Computed values

Na2S3 (C2/c) by r2SCAN meta-GGA -> energy above hull (E_hull) 7 meV/atom, E_coh 3.02 eV per atom, ρ_calc 2.18 g/cm^3
YPbTlBr6 (P-31c) by r2SCAN+rVV10 -> energy above hull (E_hull) 37 meV/atom, E_coh 3.57 eV per atom, ρ_calc 4.90 g/cm^3, spin-orbit-corrected formation energy per atom -1.440 eV per atom
PuBiK2S4 (P2/m) by r2SCAN+rVV10 -> energy above hull (E_hull) 0.0 meV/atom, E_coh 4.02 eV per atom, ρ_calc 5.10 g/cm^3, spin-orbit-corrected formation energy per atom -1.412 eV per atom
AgCoS2 (R-3m) by r2SCAN meta-GGA -> energy above hull (E_hull) 0.0 meV/atom, E_coh 3.78 eV per atom, ρ_calc 5.59 g/cm^3
MoWPuNaO8 (I-4) by r2SCAN+U -> energy above hull (E_hull) 2 meV/atom, ρ_calc 7.01 g/cm^3
AgEuCeTe2Se (Cmcm) by r2SCAN+rVV10 -> energy above hull (E_hull) 30 meV/atom, E_coh 4.46 eV per atom, ρ_calc 6.97 g/cm^3, spin-orbit-corrected formation energy per atom -1.505 eV per atom
TiAgF5 (C2/c) by r2SCAN meta-GGA -> energy above hull (E_hull) 3 meV/atom, E_coh 4.67 eV per atom, ρ_calc 3.93 g/cm^3
AgRbSeO4 (P63) by r2SCAN meta-GGA -> energy above hull (E_hull) 19 meV/atom, E_coh 3.53 eV per atom, ρ_calc 4.24 g/cm^3